According to optPBE-vdW, Pb2ZnSnSe4 [P2/m] has a cell volume V of 217.6 Å³ and a number of formula units Z of 1.